Compound  Space group  Method  Result
AlBPSb  P3m1, trigonal  PBEsol+D3(BJ)  directional harmonic mean hole mass ⟨1/mh*⟩⁻¹ 0.274 m₀
Gd(OH)2Br  P2_1/m, monoclinic  r²SCAN+rVV10  ρ_calc 5.93 g/cm^3; energy relative to competing phases -55 meV atom⁻¹; E_coh 4.89 eV per atom
TeO3 (tellurium(VI) oxide)  Pnma, orthorhombic  r²SCAN  magnetic moment 0.0 μ_B/atom
Ca5Sb3  P6_3/mcm, hexagonal  GGA-PBE  ρ_calc 3.77 g/cm^3; energy relative to competing phases -39 meV atom⁻¹; E_coh 3.20 eV per atom; electronic DOS g(EF) 0.17 per eV per atom
Tm2UO6  Immm, orthorhombic  r²SCAN  ΔHf -3.8 eV per atom
TaP2  Cmc21  r²SCAN  magnetic moment 0.0 μ_B/atom
Li4UO5  I4/m, tetragonal  r²SCAN+rVV10  bulk elastic modulus 93 GPa
Cu2NiO4  C2/c, monoclinic  r²SCAN+U  ρ_calc 6.11 g/cm^3; energy relative to competing phases 70 meV atom⁻¹